First-principles data

When CuPt₇Ge₂ (I4/mmm) is calculated with DFT-r2SCAN, the reflectance at 450 nm is 59 %, the reflectance at 550 nm is 60 %, the reflectance at 633 nm is 61 % and the reflectance at 650 nm is 61 %. When C₂₈H₁₂F₄N₄O₂S₂ (P-1) is calculated with r²SCAN+rVV10, the bulk-to-shear modulus ratio is 1.96, the longitudinal speed of sound is 3.73 km s⁻¹, the shear wave velocity is 2.05 km s⁻¹, the average sound speed v_avg is 2.29 km s⁻¹, the T_Debye is 308 K and the minimum lattice thermal conductivity is 0.89 W m-1 K-1. We ran r²SCAN+SOC on n-type conduction in Al₃AgAs₂Se₂ (P-4m2) and found that its thermoelectric power (TEP) at 900 K with doping of 1e+18 per cubic centimetre is -529 μV/K, its thermoelectric power (TEP) at 900 K with doping of 1e+19 per cubic centimetre is -341 μV/K, its thermoelectric power (TEP) at 900 K with doping of 1e+20 per cubic centimetre is -198 μV/K and its thermoelectric power (TEP) at 900 K with doping of 1e+21 per cubic centimetre is -105 μV/K. When CAs₂O₅ (P1) is calculated with r²SCAN+rVV10, the electron effective mass at 22° from [110] is 1.8 m0, the electron effective mass at 17° from [1−1−1] is 3.0 m0 and the electron effective mass at 19° from [01−1] is 4.4 m0. When AlPd₁₄Nb (P4/mmm) is calculated with DFT-r2SCAN, the unit-cell parameter a is 5.538 Å and the cell length c is 7.789 Å. We ran DFT-r2SCAN on Ti₆Sb₂P (P-62m) and found that its width of the energy range where the principal components of Re ε differ in sign is 0.00 eV and its interband ε_2 averaged over 800–2500 nm is 39. We ran BEEF-vdW on CrTaZrC (P-6m2) and found that its net magnetic moment μ is 0.19 μ_B/atom. When Mg vacancy in MgSiAsP (Cc) is calculated with r²SCAN with HSE06 band edges (remark: further charges may be stable), the zero-phonon transition energy for hole capture by the q = -2 defect is 0.99 eV, the relaxation energy for hole capture in charge state -2 is 0.16 eV, the avg. phonon energy (h⁺ capture at q = -2) is 30 meV, the lower limit on the Huang–Rhys factor for hole capture by a center of charge -2 is 5.2, the classical barrier ΔE_b for non-radiative hole capture in the -2 charge state is 1.12 eV and the E_em (radiative h⁺ capture, initial charge -2) is 0.84 eV. When RbAgHgBr5 (C2/c) is calculated with r²SCAN+rVV10, the ΔH_f is -0.79 eV per atom. We ran r²SCAN+U on CrAgNa₂Cl₆ (P2₁/c) and found that its convex hull distance ΔE_hull is 9 meV/atom and its crystallographic density D_x is 3.17 g/cc. We ran DFT-r2SCAN on Pt₃RhV₂ (Pmm2) and found that its density of states at the Fermi energy including spin-orbit interaction is 0.71 per eV per atom and its spin-orbit-corrected cohesive energy E_coh is 5.53 eV per atom. We ran r²SCAN+rVV10 with HSE06 band edges on tetragonal CuInSe₂(110) grown on cubic Ge(110) and found that its hole barrier from the film into the substrate is -0.81 eV. Measurements on the interface of Ge with CuInSe2 find a valence band offset of 0.48 eV (in size, amorphous Ge on fractured CuInSe2, staggered gaps, photoemission). We ran DFT-r2SCAN on A-site-ordered perovskite Ru₄Cu₃SrO₁₂ and found that its perceptual lightness L* is 58, its CIE 1976 a* coordinate is 2, its b* value is 3 and its C*_ab is 4. We ran DFT-r2SCAN on TiSc₄N₅ (I4/mmm) and found that its superconducting gap parameter Δ is 0.088 meV, its relative spread of the superconducting gap is 350 %, its superconducting London penetration depth is 65 nm, its coherence length ξ is 1000 nm, its phonon-enhanced Sommerfeld coefficient is 5.1 mJ/(K² mol of formula units) and its N_↑(E_F) + N_↓(E_F) is 0.15 per eV per atom. When PtAl3 (P21/m) is calculated with DFT-r2SCAN, the N_5d(E_F) of Pt in states/(eV·Pt atom) is 0.12 and the N_3p(E_F) of Al in states/(eV·Al atom) is 0.19. When AlMgCa₃ (Cmcm) is calculated with DFT-r2SCAN, the shortest Ca–Al bond length is 3.30 Å and the shortest Ca–Mg bond length is 3.30 Å. We ran DFT-HSE06 on the (11-20) facet of NiTeS₂ (R-3m) (6.8 Å thick layer) and found that its calculated band gap is 0.00 eV. We ran DFT-r2SCAN on InIrLi₂ (F-43m) (remark: metallic, and in good metals electrons carry most of the heat) and found that its electron thermal conductivity k_e at 300 K (WF law) is 95 W m-1 K-1, its bulk-to-shear modulus ratio is 3.05, its longitudinal speed of sound is 3.88 km s⁻¹, its shear wave velocity is 1.85 km s⁻¹, its average sound speed v_avg is 2.08 km s⁻¹, its T_Debye is 249 K and its minimum lattice thermal conductivity is 0.68 W m-1 K-1. We ran DFT-r2SCAN on RhMnTaTi (P4mm) and found that its Rh 4d electron count per atom (filled states) is 8.3 and its occupied Rh 4d band center relative to the Fermi level is -3.78 eV. We ran DFT-r2SCAN on Hg₂Pb₂Se₃Te (R3m) (remark: without LO-TO splitting) and found that its ω_max(Γ) is 166 cm^-1. We ran DFT-r2SCAN on Au₂PdCa₈ (C2/m) and found that its elastic tensor component C11 is 50.8 GPa, its elastic tensor component C12 is 20.3 GPa, its elastic tensor component C13 is 20.8 GPa, its elastic tensor component C22 is 41.2 GPa, its elastic tensor component C23 is 21.4 GPa and its elastic tensor component C33 is 37.7 GPa. When amorphous Sn42Zn40Ga18 oxide is calculated with DFT-r2SCAN (remark: a learned potential made the glass), the zero-frequency dielectric constant is 14.676. When Fe₂Pb₂OS₂F₂ (I4/mmm) (using the Ba₂Fe₂OS₂F₂ cell parameters) is calculated with DFT-PBEsol, the density of states within about 0.2 eV of the Fermi energy is 0.410 states/eV per atom, the spin polarization near the Fermi level is -56.17 % and the maximum site-projected spin moment is 3.260 μ_B. We ran DFT-r2SCAN on Ba2Ag5Al5 (Amm2) and found that its calculated band gap is 0.00 eV. We ran DFT-r2SCAN on Na₃KTe₂ (P-4m2) and found that its mean phonon thermal conductivity κ_ph at a temperature of 300 K is 0.929 W m-1 K-1, its phonon thermal conductivity κ_ph in the plane normal to c at 300 K is 0.979 W m-1 K-1, its lattice contribution to the c-axis thermal conductivity at 300 K is 0.830 W m-1 K-1 and its average κ_L at 300 K (isotopically pure) is 0.932 W m-1 K-1. We ran r²SCAN+U on CsFeF4 (Pmma) and found that its G is 27.0 GPa, its E is 68.3 GPa, its ν is 0.27, its crystallographic density D_x is 4.38 g/cc, its K is 46.3 GPa and its universal elastic anisotropy index is 1.2. We ran r²SCAN with HSE06 band edges on a Cl-for-O substitution in CaO₂ (C2/c) (assuming phase equilibrium with the bulk decomposition products) and found that its E_form at the VBM (q = +1) is 1.74 eV, its E_form at the VBM (q = 0) is 3.01 eV and its E_form at the VBM (q = -1) is 4.83 eV. When CsRhTe2 (R-3m) is calculated with r²SCAN shifted to the HSE06 gap+SOC, the calculated absorption onset relative to the band gap is 0.20 eV, the direct-transition absorption onset at α = 10 × 10⁴ cm⁻¹ is 1.52 eV, the direct contribution to the absorption coefficient at 589 nm is 46 per μm and the ideal PCE at 0.5 μm absorber thickness (direct transitions only) is 25.4 %. We ran DFT-r2SCAN on La2NiIr3Al4 (P-4m2) and found that its perceptual lightness L* is 77, its CIE 1976 a* coordinate is 0.00, its b* value is -4 and its C*_ab is 4. When U₂BaLi₂S₇ (I4/mmm) is calculated with DFT-r2SCAN, the mean atomic volume is 24.1 A^3/atom. We ran r²SCAN+D3(BJ)+SOC on Hg substituting for Zn in Cd3ZnSe3Te (Pm) (1 in 4) (remark: doubtful: it includes the strain energy of another functional's geometry) and found that its substitution energy E_sub is 0.96 eV. We ran r²SCAN+SOC on n-type conduction in Pt₂KSe₃ (R-3m) (remark: The undoped crystal's own electrons and holes change the coefficient by 10 μV/K or more up to 10¹⁸ per cm³ at 900 K, and the second set's often at heavier doping and lower temperature too. Those values hang on the gap, and on giving electrons and holes the same relaxation time. r2SCAN usually makes a gap too narrow. HSE06 gives these bands a gap of 1.44 eV) and found that its thermoelectric power (TEP) at 300 K with doping of 1e+18 per cubic centimetre is -471 μV/K, its thermoelectric power (TEP) at 300 K with doping of 1e+19 per cubic centimetre is -276 μV/K, its thermoelectric power (TEP) at 300 K with doping of 1e+20 per cubic centimetre is -110 μV/K and its thermoelectric power (TEP) at 300 K with doping of 1e+21 per cubic centimetre is -29 μV/K.